Simulation summary

amorphous Fe–Co–Si–B (39 at.% Fe, 31 at.% Co, 10 at.% Si and 20 at.% B) / r2SCAN (remark: a learned potential made the glass) / harmonic c$_V$ at 100 K 0.226 J/(g K) / harmonic c$_V$ at 150 K 0.332 J/(g K) / harmonic c$_V$ at 200 K 0.399 J/(g K) / harmonic c$_V$ at 250 K 0.442 J/(g K) / harmonic c$_V$ at 300 K 0.470 J/(g K) / harmonic c$_V$ at 400 K 0.504 J/(g K)
C$_{17}$H$_{13}$NO$_2$ (P2$_1$) / r2SCAN+rVV10 / shortest C–H bond length 1.08 Å / shortest C–O bond length 1.23 Å / shortest C–N bond length 1.29 Å / minimum C–C interatomic distance 1.38 Å
NbMo$_4$SSe$_9$ (Cm) / r2SCAN (remark: doubtful: it includes the strain energy of another functional's geometry) / formation enthalpy -0.81 eV per atom
Sc$_2$SnO$_2$ (I4/mmm), (100) facet, 3.6 Å film / SG4 / workfunction 4.46 eV
MgS/Ge on Ge(110) / HSE06 with spin–orbit coupling (remark: this method failed a lab check: barrier for electrons) / CBO (Ge − MgS) -0.502 eV
ScNiRhSi$_3$ (I4/mmm) / r2SCAN / L* (CIELAB colour) 75 / CIE a* 2 / CIE 1976 b* coordinate 3 / chroma (C*$_{ab}$) 4
IrNi2Ag (R-3m) / HSE06 (remark: without LO-TO splitting) / highest Γ-point phonon frequency 251 cm^-1
SrYPt$_4$ (F$\bar{4}$3m) / r2SCAN / average volume per atom 19.2 Å^3/atom
AlTiSr₂O₆ (No. 225), barium-for-strontium substitution (Ba_Sr), substituted fraction x = 1/8 / r2SCAN / D(E) averaged from about 0.4 eV below to about 0.4 eV above E$_F$ 0.485 states/eV per atom
Sc4InC2As (P-6m2) / r2SCAN / average volume per atom 17.4 Å^3/atom
CaHf$_{15}$O$_{31}$ (P1) / HSE06 / calculated electronic band gap E$_g$ with SOC included 5.32 eV
Ba$_3$CaBi$_2$O$_9$ (P$\bar{3}$m1) / r2SCAN shifted to the HSE06 gap / calculated offset of the absorption onset above the band gap 0.51 eV / direct absorption edge (α = 10 μm⁻¹) 2.85 eV / linear absorption coefficient (direct transitions, 589 nm) 2.4 per μm / ideal solar cell efficiency for a 0.5 μm thick absorber with direct absorption only 17.8 %
SrYCuTe3 (Cmcm), holes / r2SCAN with spin–orbit coupling (remark: The undoped crystal's own electrons and holes change the coefficient by 10 μV/K or more up to 10¹⁹ per cm³ at 900 K, and the second set's often at heavier doping and lower temperature too. Those values hang on the gap, and on giving electrons and holes the same relaxation time. r2SCAN usually makes a gap too narrow. HSE06 gives these bands a gap of 0.97 eV) / maximum power factor divided by relaxation time at 300 K with a Seebeck coefficient magnitude of at least 100 μV/K 3.7 ×10¹⁰ W/(m K² s)
YCu$_2$Ga$_2$ (I4/mmm) / MACE-MPA-0 (machine-learned potential) / softest optical mode frequency at q = 0 (negative if unstable) 98.61 cm^-1
ZnNi(CN)$_4$ (P4$_2$/mcm) / r2SCAN / ab-plane effective electron mass 2.2 m_e / m$_e$* along c 7.9 m_e
Pr2Pt2In (P4/mbm) / r2SCAN / L* (CIELAB colour) 75 / CIE a* 3 / CIE 1976 b* coordinate 1 / chroma (C*$_{ab}$) 3
Ba$_3$Lu$_4$O$_9$ (R32), valence-band holes / r2SCAN with spin–orbit coupling (remark: The holes are so heavy that they may hop rather than move in bands, which the calculation assumes) / Seebeck coefficient S at T = 300 K and doping concentration 1e+18 cm⁻³ 727 μV/K / Seebeck coefficient S at T = 300 K and doping concentration 1e+19 cm⁻³ 529 μV/K / Seebeck coefficient S at T = 300 K and doping concentration 1e+20 cm⁻³ 334 μV/K / Seebeck coefficient S at T = 300 K and doping concentration 1e+21 cm⁻³ 154 μV/K
LuMnO$_3$ (Pnma) / r2SCAN+U / rms atomic displacement of lutetium per Cartesian direction at 0 K 0.031 Å / rms atomic displacement of manganese per Cartesian direction at 0 K 0.037 Å / rms atomic displacement of oxygen per Cartesian direction at 0 K 0.054 Å
C$_{11}$H$_{13}$BrN$_2$O$_2$S$_2$ (P$\bar{1}$) / r2SCAN with spin–orbit coupling / spin splitting ΔE$_{VB}$ 0.00 meV / spin-splitting parameter α of the valence band 0.00 eV Å / spin-orbit-induced spin splitting in the conduction band 0.00 meV / spin-splitting coefficient α$_{CB}$ 0.00 eV Å
Mg$_2$V$_2$O$_7$ (C2/c) / r2SCAN / total magnetic moment per atom 0.00 μB per atom
AmTaF7 (P21/m) / r2SCAN shifted to the HSE06 gap / calculated offset of the absorption onset above the band gap 0.01 eV / direct absorption edge (α = 10 μm⁻¹) 1.29 eV / linear absorption coefficient (direct transitions, 589 nm) 0.00 per μm
La$_4$S$_2$TeSeH$_4$ (C2/m), -0.75% biaxial strain in the (010) plane / PBEsol / softest optical mode frequency at q = 0 (negative if unstable) 83.79 cm^-1 / average electronic part of the relative permittivity 8.641 / directionally averaged long-wavelength refractive index 2.939
RbVO$_2$(IO$_3$)$_2$ (P$\bar{1}$) / r2SCAN / stiffness coefficient c$_{45}$ 1.0 GPa / stiffness coefficient c$_{46}$ -0.4 GPa / stiffness coefficient c$_{56}$ -4.3 GPa
C$_{17}$H$_{12}$ClNO$_5$ (P$\bar{1}$) / r2SCAN+rVV10 / N 2p PDOS per atom integrated over occupied states 3.2 / occupied N 2p band centre relative to the VBM -6.04 eV / Cl 3p PDOS per atom integrated over occupied states 5.1 / occupied Cl 3p band centre relative to the VBM -3.10 eV